Ba6PdSe5 (space group C2/m) | r2SCAN+rVV10 | avg. Bader vol. (Ba): 28.6 Å3 | avg. Bader vol. (Pd): 41.7 Å3 | avg. Bader vol. (Se): 43.1 Å3
Br4F6V (space group P21/c) | r2SCAN+rVV10 | avg. Bader vol. (V): 5.7 Å3 | avg. Bader vol. (Br): 28.5 Å3 | avg. Bader vol. (F): 14.5 Å3
ordered Sr0.5Ca0.5Ga2 (space group Immm) | r²SCAN | avg. Bader vol. (Sr): 20.1 Å3 | avg. Bader vol. (Ca): 15.9 Å3 | avg. Bader vol. (Ga): 27.5 Å3
In12La3Sc (space group P4/mmm) | r²SCAN | avg. Bader vol. (La): 23.7 Å3 | avg. Bader vol. (Sc): 13.8 Å3 | avg. Bader vol. (In): 27.6 Å3
Au4GeLa2Zn3 (space group P-4m2) | r²SCAN | avg. Bader vol. (La): 22.6 Å3 | avg. Bader vol. (Au): 25.1 Å3 | avg. Bader vol. (Zn): 14.4 Å3 | avg. Bader vol. (Ge): 18.3 Å3
Cs4Se14Zr3 (space group C2/c) | r2SCAN+rVV10 | avg. Bader vol. (Cs): 38.2 Å3 | avg. Bader vol. (Zr): 13.4 Å3 | avg. Bader vol. (Se): 33.9 Å3
CsRbSSe2Si (space group C2/m) | r2SCAN+rVV10 | avg. Bader vol. (Cs): 39.6 Å3 | avg. Bader vol. (Rb): 29.2 Å3 | avg. Bader vol. (Si): 7.4 Å3 | avg. Bader vol. (Se): 44.3 Å3 | avg. Bader vol. (S): 34.7 Å3
BCu3Pd3 (space group Fd-3m) | r²SCAN | avg. Bader vol. (Pd): 15.5 Å3 | avg. Bader vol. (Cu): 11.0 Å3 | avg. Bader vol. (B): 6.6 Å3